DFT results

| crystal | symmetry | theory | result |
|---|---|---|---|
| La$_{2}$Si$_{3}$O$_{9}$ | P$\bar{1}$, no. 2 | DFT (r2SCAN) | unit cell volume (Z = 2) 430.6 Å³ |
| baddeleyite TiO$_{2}$ | - | PET-MAD-S 1.6 (machine-learned potential) | unit cell volume (Z = 4) 118.0 Å³ |
| B$_{2}$Al$_{3}$In$_{3}$Sb$_{4}$As$_{4}$ | C2, no. 5 | DFT-PBEsol | unit cell volume 796.1 Å³; number of formula units Z 2 |
| Ca$_{2}$IrZn$_{3}$ | R$\bar{3}$m, no. 166 | DFT (r2SCAN) | unit cell volume (hexagonal axes, 18 atoms) 330.8 Å³ |